1. HfZrRuN3 [P3m1]: mBEEF unit-cell volume (Z = 1) 65.24 Å³
2. YGa2Sb [P4/mmm]: SevenNet-l3i5 (machine-learned potential) unit-cell volume 91.04 Å³, number of formula units Z 1
3. AuO [I4_1/a]: DFT-PBEsol volume of the conventional unit cell 448.1 Å³, number of atoms in the cell 32
4. Ni2AuSi [P4/mmm]: DFT (r2SCAN) volume of the conventional unit cell (4 atoms) 49.72 Å³